Calculated properties

Formula & Space group & Theory & Remark & net spin moment [Bohr magnetons per atom] \\
\hline
linarite (CuH2O6PbS) & - & r2SCAN+U+rVV10 & - & 0.09 \\
triclinic potassium trithiostannate & P-1, No. 2 & DFT (PBEsol) & - & 0.00 \\
CaAcHg2 & Fm-3m & r2SCAN+rVV10 & - & 0.00 \\
orthorhombic B3MnNb & Cmcm, No. 63 & r2SCAN meta-GGA & - & 0.00 \\
Gd3BiMnTi3O14 & R-3m & r2SCAN meta-GGA & the magnetic order is undecided & 1.09 \\
tetragonal Fe3Ir4V & I4/mmm, No. 139 & r2SCAN meta-GGA & not the ground state; doubtful & 1.29 \\
YFe2Zn & R3m & DFT (PBEsol) & - & 0.62 \\
orthorhombic cuprous chromite & Cmcm, No. 63 & DD-r2SCANH & - & 0.00 \\